r2SCAN+rVV10 gives monoclinic K2PaU2S6 in C2/m an energy above hull of 53 meV/atom, a cohesive energy of 5.36 eV/atom, a density of 5.10 g/cm³ and a formation energy with spin-orbit coupling of -1.787 eV/atom.
r2SCAN+rVV10 gives monoclinic C16H13FN2O6 in P21 an energy above hull of 296 meV/atom, a cohesive energy of 5.11 eV/atom and a density of 1.64 g/cm³.
r²SCAN gives monoclinic KSr2IO6 in P21/c an energy above hull of 0.0 meV/atom, a cohesive energy of 4.21 eV/atom, a density of 4.74 g/cm³ and a formation energy with spin-orbit coupling of -1.926 eV/atom.
r2SCAN+rVV10 gives tetragonal K2CaSnS4 in I-42m an energy above hull of 40 meV/atom, a cohesive energy of 3.89 eV/atom, a density of 2.96 g/cm³ and a formation energy with spin-orbit coupling of -1.406 eV/atom.
r2SCAN+rVV10 gives Fr2KLuCl6 in Fm-3m an energy above hull of 0.0 meV/atom, a density of 4.34 g/cm³ and a formation energy with spin-orbit coupling of -2.509 eV/atom.
r2SCAN+rVV10 predicts that rhombohedral Tl3In3SnI8 in R-3m has an energy above hull of 54 meV/atom, a cohesive energy of 2.56 eV/atom, a density of 5.32 g/cm³ and a formation energy with spin-orbit coupling of -0.510 eV/atom.
r2SCAN+rVV10 gives KMnP in P4/nmm an energy above hull of 0.0 meV/atom, a cohesive energy of 3.34 eV/atom and a density of 3.11 g/cm³.
r²SCAN gives rhombohedral LaMoN3 in R3c an energy above hull of 0.0 meV/atom, a cohesive energy of 5.88 eV/atom and a density of 7.00 g/cm³.
r2SCAN+rVV10 gives triclinic C10H6F3LiN6 in P-1 an energy above hull of 373 meV/atom, a cohesive energy of 5.05 eV/atom and a density of 1.48 g/cm³.
r2SCAN+U predicts that tetragonal Cs2CaU2O7 in I4/mmm has an energy above hull of 44 meV/atom and a density of 6.65 g/cm³.
r²SCAN gives monoclinic AlRuO4 in P21/c an energy above hull of 7 meV/atom, a cohesive energy of 5.53 eV/atom and a density of 5.43 g/cm³.
r2SCAN+rVV10 gives tetragonal Hg3BeTe4 in I-42m an energy above hull of 14 meV/atom, a cohesive energy of 2.24 eV/atom, a density of 7.50 g/cm³ and a formation energy with spin-orbit coupling of -0.233 eV/atom.
r2SCAN+rVV10 gives tetragonal SrLaSe2F in P4/nmm an energy above hull of 133 meV/atom, a cohesive energy of 5.34 eV/atom and a density of 5.10 g/cm³.
r2SCAN+rVV10 predicts that trigonal KGaThCl6 in P-31c has an energy above hull of 123 meV/atom, a cohesive energy of 4.09 eV/atom, a density of 3.17 g/cm³ and a formation energy with spin-orbit coupling of -2.075 eV/atom.
r²SCAN gives Ag4Bi2O5 in Pnna an energy above hull of 6 meV/atom, a cohesive energy of 3.42 eV/atom, a density of 8.48 g/cm³ and a formation energy with spin-orbit coupling of -0.598 eV/atom.
r²SCAN predicts that tetragonal Tl3BeF5 in I4/mcm has an energy above hull of 9 meV/atom, a cohesive energy of 4.07 eV/atom, a density of 7.72 g/cm³ and a formation energy with spin-orbit coupling of -2.397 eV/atom.
r2SCAN+rVV10 gives cubic cesium hexachlorocerate(IV) in Fm-3m an energy above hull of 8 meV/atom, a cohesive energy of 3.95 eV/atom and a density of 3.55 g/cm³.
r²SCAN predicts that trigonal Rb3Ho(PO4)2 in P-3m1 (remark: 4f levels left out) has an energy above hull of 0.0 meV/atom and a density of 4.49 g/cm³.
r²SCAN predicts that monoclinic Sr2CdPuO6 in P21/c has an energy above hull of 10 meV/atom, a cohesive energy of 5.19 eV/atom, a density of 7.07 g/cm³ and a formation energy with spin-orbit coupling of -2.754 eV/atom.
r2SCAN+U+rVV10 gives trigonal Cs3RbMn2Br8 in P-3m1 an energy above hull of 84 meV/atom and a density of 3.63 g/cm³.
r2SCAN+U gives monoclinic Ba2Sr6Cu5Co3O24 in P2 an energy above hull of 139 meV/atom and a density of 6.04 g/cm³.
r2SCAN+rVV10 gives rhombohedral CsLiB2Cl8 in R-3 an energy above hull of 16 meV/atom, a cohesive energy of 3.68 eV/atom and a density of 2.66 g/cm³.
r²SCAN predicts that monoclinic Bi2Pd3O8 in C2/m has an energy above hull of 110 meV/atom, a cohesive energy of 3.79 eV/atom, a density of 8.01 g/cm³ and a formation energy with spin-orbit coupling of -0.676 eV/atom.
r2SCAN+rVV10 predicts that K2LiNp2S6 in C2/m has an energy above hull of 77 meV/atom, a cohesive energy of 4.50 eV/atom, a density of 4.20 g/cm³ and a formation energy with spin-orbit coupling of -1.627 eV/atom.
r²SCAN predicts that trigonal CaMg2MnH8 in P-3m1 has an energy above hull of 26 meV/atom, a cohesive energy of 2.62 eV/atom and a density of 2.31 g/cm³.
r2SCAN+U predicts that Ca2TaVO6 in P21/c has an energy above hull of 0.0 meV/atom, a density of 5.81 g/cm³ and a formation energy with spin-orbit coupling of -3.240 eV/atom.
r²SCAN predicts that orthorhombic Rb3AuSn4 in Pmmn has an energy above hull of 0.0 meV/atom, a cohesive energy of 2.73 eV/atom, a density of 4.85 g/cm³ and a formation energy with spin-orbit coupling of -0.391 eV/atom.
r²SCAN gives orthorhombic SrSmCuS3 in Pnma (remark: 4f levels left out) an energy above hull of 0.0 meV/atom and a density of 4.88 g/cm³.
r2SCAN+rVV10 gives K2AgZnBr5 in Cmc21 an energy above hull of 24 meV/atom, a cohesive energy of 2.88 eV/atom and a density of 4.14 g/cm³.
r2SCAN+U gives orthorhombic YMoO3 in Pnma an energy above hull of 0.0 meV/atom and a density of 6.25 g/cm³.
r2SCAN+rVV10 gives orthorhombic BaMgSnS4 in Fdd2 an energy above hull of 15 meV/atom, a cohesive energy of 4.28 eV/atom, a density of 3.55 g/cm³ and a formation energy with spin-orbit coupling of -1.450 eV/atom.
r²SCAN predicts that Ac2IrO6 in P21/c has an energy above hull of 0.0 meV/atom, a cohesive energy of 5.95 eV/atom, a density of 8.67 g/cm³ and a formation energy with spin-orbit coupling of -2.485 eV/atom.